DFT-r2SCAN gives Sn₃Ba on top of amorphous HfO₂ (remark: a learned potential made the glass; this method failed a lab check: effective work function on HfO₂) a metal gate effective work function of 3.44 eV.

DFT-r2SCAN gives BaNi on amorphous SiO2 (remark: a learned potential made the glass) a metal gate effective work function of 2.81 eV and an electrode work function (WF) after interface cleavage of 2.30 eV.

DFT-r2SCAN gives crystalline Ta3Nb on amorphous Al2O3 with 2 O/nm² between them (remark: a learned potential made the glass; this method failed its lab check) a metal gate effective work function of 3.935 eV.

DFT-r2SCAN gives crystalline Os₃Pd on top of amorphous Al₂O₃, with 2 interfacial O atoms per nm² (remark: a learned potential made the glass; this method failed its lab check) a metal gate effective work function of 5.050 eV.

DFT-r2SCAN gives largely disordered Cu3Hf on amorphous ZrO2 with 4.5 O/nm² between them (remark: a learned potential made the glass; this method failed its lab check) a metal gate effective work function of 3.871 eV.

DFT-r2SCAN predicts that crystalline Mo₃Tc on top of amorphous ZrO₂, with 2 interfacial O atoms per nm² (remark: a learned potential made the glass; this method failed its lab check) has a metal gate effective work function of 4.125 eV.

DFT-r2SCAN gives Nb₃Pt on top of amorphous HfO₂ (remark: a learned potential made the glass; this method failed a lab check: effective work function on HfO₂) a metal gate effective work function of 3.81 eV.